{"formula": "Fr₃H₂F", "sg": "Immm, #71", "xc": "r2SCAN+rVV10", "principal component of the electric field gradient at the hydrogen site [×10²¹ V/m²]": -0.008, "electric field gradient asymmetry η at the hydrogen nucleus": 0.57, "modulus of the hydrogen nuclear quadrupole coupling e²Qq/h [MHz]": 0.0005, "H NQR frequency ν_NQR (highest line) [MHz]": 0.0005, "principal component of the electric field gradient at the fluorine site [×10²¹ V/m²]": 0.42, "electric field gradient asymmetry η at the fluorine nucleus": 0.19}
{"formula": "Ba2ScNbS6", "sg": "R-3m", "xc": "DFT-r2SCAN", "principal component of the electric field gradient at the scandium site [×10²¹ V/m²]": -0.93, "electric field gradient asymmetry η at the scandium nucleus": 0.00, "modulus of the scandium nuclear quadrupole coupling e²Qq/h [MHz]": 4.95, "Sc NQR frequency ν_NQR (highest line) [MHz]": 1.06}
{"formula": "Sc₇Pd₂TeSe", "sg": "Imm2, #44", "xc": "DFT-r2SCAN", "principal component of the electric field gradient at the tellurium site [×10²¹ V/m²]": -8.92, "electric field gradient asymmetry η at the tellurium nucleus": 0.36, "principal component of the electric field gradient at the selenium site [×10²¹ V/m²]": 0.94, "electric field gradient asymmetry η at the selenium nucleus": 0.11}
{"formula": "Au₃Bi", "sg": "Pmmn, #59", "xc": "DFT-r2SCAN", "principal component of the electric field gradient at the bismuth site [×10²¹ V/m²]": 24.9, "electric field gradient asymmetry η at the bismuth nucleus": 0.42, "modulus of the bismuth nuclear quadrupole coupling e²Qq/h [MHz]": 254, "Bi NQR frequency ν_NQR (highest line) [MHz]": 41.8}
{"formula": "Sc₄Pd₂ZnAl", "sg": "R3̄m, #166", "xc": "DFT-r2SCAN", "principal component of the electric field gradient at the palladium site [×10²¹ V/m²]": 0.20, "electric field gradient asymmetry η at the palladium nucleus": 0.00, "modulus of the palladium nuclear quadrupole coupling e²Qq/h [MHz]": 3.14, "Pd NQR frequency ν_NQR (highest line) [MHz]": 0.943, "principal component of the electric field gradient at the zinc site [×10²¹ V/m²]": 0.97, "electric field gradient asymmetry η at the zinc nucleus": 0.00}
{"formula": "SrAgInF₆", "sg": "P4₂nm, #102", "xc": "DFT-r2SCAN", "principal component of the electric field gradient at the silver site [×10²¹ V/m²]": 3.38, "electric field gradient asymmetry η at the silver nucleus": 0.83, "principal component of the electric field gradient at the strontium site [×10²¹ V/m²]": 4.72, "electric field gradient asymmetry η at the strontium nucleus": 0.09, "modulus of the strontium nuclear quadrupole coupling e²Qq/h [MHz]": 34.8, "Sr NQR frequency ν_NQR (highest line) [MHz]": 5.80}
{"formula": "W₂CrB₂", "sg": "P4/mbm, #127", "xc": "DFT-r2SCAN", "principal component of the electric field gradient at the tungsten site [×10²¹ V/m²]": -2.13, "electric field gradient asymmetry η at the tungsten nucleus": 0.74, "principal component of the electric field gradient at the chromium site [×10²¹ V/m²]": 1.80, "electric field gradient asymmetry η at the chromium nucleus": 0.00, "modulus of the chromium nuclear quadrupole coupling e²Qq/h [MHz]": 6.53, "Cr NQR frequency ν_NQR (highest line) [MHz]": 3.27}
{"formula": "Mg2Ag4Zn3", "sg": "C2/m", "xc": "DFT-r2SCAN", "principal component of the electric field gradient at the magnesium site [×10²¹ V/m²]": 0.35, "electric field gradient asymmetry η at the magnesium nucleus": 0.29, "modulus of the magnesium nuclear quadrupole coupling e²Qq/h [MHz]": 1.68, "Mg NQR frequency ν_NQR (highest line) [MHz]": 0.495}
{"formula": "C₈H₃Cl₂FN₂", "sg": "P2₁/c, #14", "xc": "r2SCAN+rVV10", "principal component of the electric field gradient at the fluorine site [×10²¹ V/m²]": 27.2, "electric field gradient asymmetry η at the fluorine nucleus": 0.24}
{"formula": "MgTeO3", "sg": "Pnma", "xc": "DFT-r2SCAN", "principal component of the electric field gradient at the magnesium site [×10²¹ V/m²]": 1.80, "electric field gradient asymmetry η at the magnesium nucleus": 0.12, "modulus of the magnesium nuclear quadrupole coupling e²Qq/h [MHz]": 8.65, "Mg NQR frequency ν_NQR (highest line) [MHz]": 2.59, "principal component of the electric field gradient at the tellurium site [×10²¹ V/m²]": -47.4, "electric field gradient asymmetry η at the tellurium nucleus": 0.19}
{"formula": "KCuHfF7", "sg": "Cmcm", "xc": "r2SCAN+U", "principal component of the electric field gradient at the potassium site [×10²¹ V/m²]": 2.08, "electric field gradient asymmetry η at the potassium nucleus": 0.51, "modulus of the potassium nuclear quadrupole coupling e²Qq/h [MHz]": 3.04, "K NQR frequency ν_NQR (highest line) [MHz]": 1.58, "principal component of the electric field gradient at the copper site [×10²¹ V/m²]": -22.2, "electric field gradient asymmetry η at the copper nucleus": 0.72}
{"formula": "Li₃LaSe₃", "sg": "R3̄, #148", "xc": "DFT-r2SCAN", "principal component of the electric field gradient at the lithium site [×10²¹ V/m²]": -0.029, "electric field gradient asymmetry η at the lithium nucleus": 0.17, "modulus of the lithium nuclear quadrupole coupling e²Qq/h [MHz]": 0.028, "Li NQR frequency ν_NQR (highest line) [MHz]": 0.014, "principal component of the electric field gradient at the lanthanum site [×10²¹ V/m²]": -2.76, "electric field gradient asymmetry η at the lanthanum nucleus": 0.00}
{"formula": "La4Zn2O", "sg": "I4/mmm", "xc": "DFT-r2SCAN", "principal component of the electric field gradient at the zinc site [×10²¹ V/m²]": 5.22, "electric field gradient asymmetry η at the zinc nucleus": 0.00, "modulus of the zinc nuclear quadrupole coupling e²Qq/h [MHz]": 15.4, "Zn NQR frequency ν_NQR (highest line) [MHz]": 4.62, "principal component of the electric field gradient at the oxygen site [×10²¹ V/m²]": 2.90, "electric field gradient asymmetry η at the oxygen nucleus": 0.00}
{"formula": "Y₂ScCrS₆", "sg": "P2₁/c, #14", "xc": "DFT-r2SCAN", "principal component of the electric field gradient at the yttrium site [×10²¹ V/m²]": -6.48, "electric field gradient asymmetry η at the yttrium nucleus": 0.49, "principal component of the electric field gradient at the scandium site [×10²¹ V/m²]": 1.22, "electric field gradient asymmetry η at the scandium nucleus": 0.43, "modulus of the scandium nuclear quadrupole coupling e²Qq/h [MHz]": 6.50, "Sc NQR frequency ν_NQR (highest line) [MHz]": 1.37}
{"formula": "Ti2CBi", "sg": "P63/mmc", "xc": "DFT-r2SCAN", "principal component of the electric field gradient at the bismuth site [×10²¹ V/m²]": -62.5, "electric field gradient asymmetry η at the bismuth nucleus": 0.00, "modulus of the bismuth nuclear quadrupole coupling e²Qq/h [MHz]": 637, "Bi NQR frequency ν_NQR (highest line) [MHz]": 106}
{"formula": "BaCaMgSbP", "sg": "Cmc2₁, #36", "xc": "r2SCAN+rVV10", "principal component of the electric field gradient at the barium site [×10²¹ V/m²]": 9.23, "electric field gradient asymmetry η at the barium nucleus": 0.72, "modulus of the barium nuclear quadrupole coupling e²Qq/h [MHz]": 52.7, "Ba NQR frequency ν_NQR (highest line) [MHz]": 28.5, "principal component of the electric field gradient at the calcium site [×10²¹ V/m²]": -1.05, "electric field gradient asymmetry η at the calcium nucleus": 0.83}
{"formula": "NaEuFeH₆", "sg": "F4̄3m, #216", "xc": "DFT-r2SCAN", "principal component of the electric field gradient at the sodium site [×10²¹ V/m²]": 0.198, "electric field gradient asymmetry η at the sodium nucleus": 0.00, "modulus of the sodium nuclear quadrupole coupling e²Qq/h [MHz]": 0.499, "Na NQR frequency ν_NQR (highest line) [MHz]": 0.250, "principal component of the electric field gradient at the europium site [×10²¹ V/m²]": 4.89, "electric field gradient asymmetry η at the europium nucleus": 0.00}
{"formula": "NiPd", "sg": "Cmcm, #63", "xc": "DFT-r2SCAN", "principal component of the electric field gradient at the nickel site [×10²¹ V/m²]": -1.05, "electric field gradient asymmetry η at the nickel nucleus": 0.96, "modulus of the nickel nuclear quadrupole coupling e²Qq/h [MHz]": 4.09, "Ni NQR frequency ν_NQR (highest line) [MHz]": 2.34, "principal component of the electric field gradient at the palladium site [×10²¹ V/m²]": 1.30, "electric field gradient asymmetry η at the palladium nucleus": 0.81}
{"formula": "YbAl2", "sg": "Fd-3m", "xc": "DFT-r2SCAN", "principal component of the electric field gradient at the ytterbium site [×10²¹ V/m²]": 0.00, "principal component of the electric field gradient at the aluminum site [×10²¹ V/m²]": 0.83, "electric field gradient asymmetry η at the aluminum nucleus": 0.00, "modulus of the aluminum nuclear quadrupole coupling e²Qq/h [MHz]": 2.93, "Al NQR frequency ν_NQR (highest line) [MHz]": 0.878}
{"formula": "MgZr₂In₃", "sg": "Cmmm, #65", "xc": "DFT-r2SCAN", "principal component of the electric field gradient at the magnesium site [×10²¹ V/m²]": 1.39, "electric field gradient asymmetry η at the magnesium nucleus": 0.54, "modulus of the magnesium nuclear quadrupole coupling e²Qq/h [MHz]": 6.69, "Mg NQR frequency ν_NQR (highest line) [MHz]": 1.91, "principal component of the electric field gradient at the zirconium site [×10²¹ V/m²]": 3.80, "electric field gradient asymmetry η at the zirconium nucleus": 0.23}
{"formula": "Cu2MgI4", "sg": "P-42m", "xc": "r2SCAN+rVV10", "principal component of the electric field gradient at the copper site [×10²¹ V/m²]": -0.47, "electric field gradient asymmetry η at the copper nucleus": 0.25, "modulus of the copper nuclear quadrupole coupling e²Qq/h [MHz]": 2.49, "Cu NQR frequency ν_NQR (highest line) [MHz]": 1.26, "principal component of the electric field gradient at the magnesium site [×10²¹ V/m²]": 0.008, "electric field gradient asymmetry η at the magnesium nucleus": 0.00}
{"formula": "Na₂Ni₃Cl₈", "sg": "R3̄m, #166", "xc": "r2SCAN+U", "principal component of the electric field gradient at the sodium site [×10²¹ V/m²]": -0.72, "electric field gradient asymmetry η at the sodium nucleus": 0.00, "modulus of the sodium nuclear quadrupole coupling e²Qq/h [MHz]": 1.81, "Na NQR frequency ν_NQR (highest line) [MHz]": 0.904, "principal component of the electric field gradient at the nickel site [×10²¹ V/m²]": 1.46, "electric field gradient asymmetry η at the nickel nucleus": 0.07}
{"formula": "La₆CoRh", "sg": "R3̄, #148", "xc": "DFT-r2SCAN", "principal component of the electric field gradient at the lanthanum site [×10²¹ V/m²]": -6.46, "electric field gradient asymmetry η at the lanthanum nucleus": 0.41, "modulus of the lanthanum nuclear quadrupole coupling e²Qq/h [MHz]": 32.2, "La NQR frequency ν_NQR (highest line) [MHz]": 6.77, "principal component of the electric field gradient at the cobalt site [×10²¹ V/m²]": -0.72, "electric field gradient asymmetry η at the cobalt nucleus": 0.00}
{"formula": "CuAg₂ZnGa", "sg": "Imm2, #44", "xc": "DFT-r2SCAN", "principal component of the electric field gradient at the copper site [×10²¹ V/m²]": -1.53, "electric field gradient asymmetry η at the copper nucleus": 0.73, "modulus of the copper nuclear quadrupole coupling e²Qq/h [MHz]": 8.12, "Cu NQR frequency ν_NQR (highest line) [MHz]": 4.40, "principal component of the electric field gradient at the zinc site [×10²¹ V/m²]": 6.02, "electric field gradient asymmetry η at the zinc nucleus": 0.30}